DFT results

crystal  space group  functional  vibrational contribution to the entropy at 50 K [J/(mol K)]  vibrational contribution to the entropy at 100 K [J/(mol K)]  vibrational contribution to the entropy at 200 K [J/(mol K)]  vibrational contribution to the entropy at 298 K [J/(mol K)]  vibrational contribution to the entropy at 600 K [J/(mol K)]  vibrational contribution to the entropy at 1000 K [J/(mol K)]
Sc3TlB  Pm-3m  r²SCAN  21.5  59.5  118.5  161.0  242.5  305.0